DFT-r2SCAN gives cubic Cu3SrLi4F12 in No. 204 a magnitude of the VBM offset between spin channels of 0.24 eV.